Computed values

LaSr<sub>7</sub>As<sub>6</sub> (R3, #146) was studied in DFT (PBE), where its density equals 4.69 g/cm³, its energy above competing phases equals 8 meV/atom, its cohesive energy equals 3.56 eV/atom and its states at Fermi level equals 0.55 per eV per atom.
Li<sub>5</sub>Ba (P6/mmm, #191) was studied in MACE-MPA-0 (machine-learned potential), where its lowest optical phonon at the zone centre (negative if imaginary) equals 77.49 cm⁻¹.
Within DFT-LDA, a sheet of Bi2Se2Te (two layers, turned 180°, Se over Bi) is found to have a binding energy of the two layers of 0.291 J/m².
Al<sub>2</sub>GaSbP<sub>2</sub> (P3m1, #156) was studied in DFT (PBE), where its formation energy equals -0.35 eV/atom.
Within HSE06 hybrid DFT, KGeCl<sub>2</sub>F (P2<sub>1</sub>/m, #11) is found to have a calculated least direct gap of 5.28 eV.
Within VASP (PBE), the Hg dopant in Al<sub>18</sub>Ga<sub>12</sub>In<sub>6</sub>N<sub>36</sub> is found to have a level above the valence edge of 0.5846 eV, a barrier to hole capture of 0.377 eV and a radiative electron capture coefficient of 0.590 10⁻¹³ cm³/s.
Within PET-OMAD-S (machine-learned potential), GaPt (P2<sub>1</sub>3, #198) is found to have a volume of 14.7 Å³/atom.
Within DFT (PBE), MoWGeSi<sub>3</sub> (P4mm, #99) is found to have a volume of 14.1 Å³/atom.